DFT results

r2SCAN predicts that the 99Ru Mössbauer spectrum of MnRuIrGe (F-43m) has a field gradient's asymmetry (Ru) of 0.00.
r2SCAN predicts that tetragonal Pd1 Pt2 Rh1 (P4/mmm, #123) has a field gradient's asymmetry (Rh) of 0.00 and a field gradient's asymmetry (Pd) of 0.00.
r2SCAN predicts that tetragonal Fe1 Ir1 Rh1 W1 (I-4m2, #119) has a field gradient's asymmetry (W) of 0.00, a field gradient Vzz (Fe) of 3.52 ×10²¹ V/m², a field gradient's asymmetry (Fe) of 0.00, a field gradient Vzz (Rh) of 2.08 ×10²¹ V/m² and a field gradient's asymmetry (Rh) of 0.00.
r2SCAN+rVV10 predicts that AgMn2Te4 (Fd-3m) has a field gradient's asymmetry (Te) of 0.00.
r2SCAN predicts that tetragonal Ca1 Ga2 La1 (P4/mmm, #123) has a field gradient's asymmetry (Ga) of 0.00, a quadrupole coupling size (Ga) of 1.33 MHz and a highest NQR line (Ga) of 0.665 MHz.
r2SCAN gives filled skutterudite LaRu4P12 a field gradient's asymmetry (P) of 0.58.
r2SCAN gives tetragonal Ga1 Ir1 Ni1 Ta1 (I-4m2, #119) a field gradient's asymmetry (Ta) of 0.00, a field gradient Vzz (Ni) of -4.88 ×10²¹ V/m² and a field gradient's asymmetry (Ni) of 0.00.
r2SCAN gives tetragonal Hf1 In3 Pt12 (P4/mmm, #123) a field gradient's asymmetry (Hf) of 0.00.
r2SCAN predicts that tetragonal zinc germanium arsenide (P-4m2, #115) has a field gradient's asymmetry (As) of 0.64, a quadrupole coupling size (As) of 162 MHz and a highest NQR line (As) of 86.4 MHz.
r2SCAN gives tetragonal Cu1 La1 Pt1 Si2 (I-4m2, #119) a field gradient's asymmetry (La) of 0.00, a field gradient Vzz (Si) of 1.74 ×10²¹ V/m² and a field gradient's asymmetry (Si) of 0.19.
r2SCAN+rVV10 gives La2NiBeI (P-6m2) a field gradient's asymmetry (Be) of 0.00, a quadrupole coupling size (Be) of 0.600 MHz, a highest NQR line (Be) of 0.300 MHz, a field gradient Vzz (I) of 12.4 ×10²¹ V/m², a field gradient's asymmetry (I) of 0.00 and a quadrupole coupling size (I) of 207 MHz.
r2SCAN gives tetragonal Ga1 Ge2 Ni1 Sr1 (I-4m2, #119) a field gradient's asymmetry (Ga) of 0.00, a quadrupole coupling size (Ga) of 14.5 MHz, a highest NQR line (Ga) of 7.26 MHz, a field gradient Vzz (Ge) of -8.27 ×10²¹ V/m², a field gradient's asymmetry (Ge) of 0.78 and a quadrupole coupling size (Ge) of 39.2 MHz.